DFT results

Q: What does PBE give for the (001) face of HfO2 (hafnium oxide) in Pbca (10.2 Å thick film)?
A: The surface energy σ is 1.6 J/m2.

Q: What does PBE give for Ba2Pt (0001) in P-3m1?
A: The surface energy σ is 0.2 J/m2.

Q: What does vdW-DF-cx give for BPC2 (110) in P2221 (5.7 Å thick film) (remark: doubtful: it includes the strain energy of another functional's geometry)?
A: The surface energy σ is 2.5 J/m2.

Task: estimate the optB88-vdW result for GaAlNAs (11-20) in P3m1 (7.1 Å thick film).
Answer: surface energy σ 0.3 J/m2

Task: estimate the PET-OMat-S (machine-learned potential) result for PtNiGeSi (100) in Pmn21 (3.5 Å thick film).
Answer: surface energy σ 1.0 J/m2

Q: What does PBE give for the (103) surface of Hf2Pd in I4/mmm?
A: The surface energy σ is 1.6 J/m2.

Q: What does r²SCAN give for TbBS3 (010) in Pna21?
A: The surface energy σ is 0.6 J/m2.

Q: What does PBE give for the (10-11) surface of corundum-type In2O3 in R-3c (6.9 Å film)?
A: The surface energy σ is 0.8 J/m2.

Measurements on V (bcc, Im-3m) find a mean surface energy of 2.5 J/m².
Task: estimate the PBE result for body-centered cubic vanadium (110) (4.2 Å thick film) (remark: doubtful: it includes the strain energy of another functional's geometry).
Answer: surface energy σ 2.5 J/m2

Task: estimate the r2SCAN+rVV10 result for HfNH (0001) in R-3m.
Answer: surface energy σ 0.9 J/m2

Task: estimate the r²SCAN result for cubic NaWO3 (210).
Answer: surface energy σ 1.4 J/m2

Task: estimate the r2SCAN+rVV10 result for CrTiO5 (110) in C2/c (non-spin-polarized).
Answer: surface energy σ 0.5 J/m2

Task: estimate the PBEsol result for the (001) face of BiPO4 (bismuth phosphate) in Cmcm (3.6 Å thick film).
Answer: surface energy σ 0.4 J/m2

Task: estimate the r²SCAN result for the (11-20) surface of RuCoNiGe6 in P3m1 (8.1 Å film) (remark: doubtful: it includes the strain energy of another functional's geometry).
Answer: surface energy σ 1.1 J/m2

Task: estimate the r²SCAN result for ZrCuAu2 (110) in Fm-3m.
Answer: surface energy σ 1.4 J/m2

Task: estimate the PW91 result for PbSnSTe (11-20) in R3m (4.4 Å thick film) (remark: doubtful: it includes the strain energy of another functional's geometry).
Answer: surface energy σ 0.1 J/m2